Calculated properties

We ran r²SCAN+rVV10 shifted to the HSE06 gap on Cs4 Te8 U1 Y3 (R3̄m, No. 166) and found that its calculated absorption onset energy minus bandgap is 0.03 eV, its photon energy hν at the 10 per micron onset of direct absorption is 3.43 eV, its absorption coefficient at 589 nm from direct transitions is 2.0 per μm and its ideal solar cell efficiency η (thickness L = 0.5 μm, direct absorption) is 27.5 %.
We ran r²SCAN+rVV10 shifted to the HSE06 gap on CaAu2SnSe4 (I222) and found that its calculated absorption onset energy minus bandgap is 0.79 eV, its photon energy hν at the 10 per micron onset of direct absorption is 2.79 eV, its absorption coefficient at 589 nm from direct transitions is 0.11 per μm and its ideal solar cell efficiency η (thickness L = 0.5 μm, direct absorption) is 9.7 %.